tetragonal Pt4Ni4Ga [I4/mmm, No. 139] by r²SCAN -> net spin moment 0.40 μB per atom